Simulation summary

According to r2SCAN with spin–orbit coupling, Y2CoGa in Amm2, orthorhombic has a spin magnetisation of 0.10 T.